Q: What does LDA give for SiSn (P3m1, trigonal)?
A: The unit cell volume is 157.4 Å³, the number of formula units Z is 3 and the volume per atom is 26.23 Å³.

Q: What does PET-MAD-S 1.6 (machine-learned potential) give for RaMgSbH (P3m1, trigonal)?
A: The unit cell volume (4 atoms) is 111.9 Å³.

Task: estimate the rev-vdW-DF2 result for GaAl3S4 (I-42m).
Answer: volume of the unit cell (16 atoms) 337.0 Å³

Q: What does HSE06 give for Mg12Zn2InGa3 (P-6)?
A: The unit cell volume (18 atoms) is 366.3 Å³.

Q: What does HSE06 give for Ga2AlInN2As2 (Pm, monoclinic)?
A: The volume of the unit cell is 137.1 Å³ and the number of atoms in the cell is 8.

Q: What does PBEsol give for HfNb3Ti2N6 (P3m1, trigonal)?
A: The cell volume V (12 atoms) is 122.8 Å³.

Q: What does r²SCAN+rVV10 give for Ga2O2(SeO3) (P21/c, monoclinic)?
A: The cell volume (32 atoms) is 363.8 Å³.

Q: What does PBEsol give for Fe3Si (Pm-3n)?
A: The cell volume V (Z = 2) is 87.49 Å³ and the volume per atom is 10.94 Å³.

Task: estimate the r2SCAN result for Y2NiBC2 (P4/nmm, tetragonal).
Answer: volume of the unit cell 163.0 Å³, number of atoms in the cell 12 and volume per atom 13.58 Å³

Task: estimate the PET-OMAD-S (machine-learned potential) result for InAl3Sb4 (P-43m, cubic).
Answer: volume of the unit cell 242.7 Å³ and number of formula units Z 1

Task: estimate the PET-OMat-S (machine-learned potential) result for InSc4N5 (R-3m, rhombohedral).
Answer: unit cell volume (hexagonal axes) 354.8 Å³ and number of formula units Z 3

Q: What does HSE06 give for ZnCd2HgS3Se (Pm)?
A: The volume of the conventional unit cell is 199.6 Å³ and the number of formula units Z is 1.

Q: What does r2SCAN give for Mg2Ga2O3 (C2/m, monoclinic)?
A: The cell volume V (Z = 16) is 1304 Å³ and the volume per atom is 11.64 Å³.

Q: What does HSE06 give for Tl2Si2O7 (C2/m, monoclinic)?
A: The conventional cell volume (22 atoms) is 280.3 Å³.

Task: estimate the PBEsol result for Sn4CGe3 (P3m1, trigonal).
Answer: volume of the unit cell (8 atoms) 200.7 Å³

Task: estimate the r²SCAN+rVV10 result for CsAgZn12Al2 (Amm2).
Answer: volume of the unit cell (Z = 2) 581.8 Å³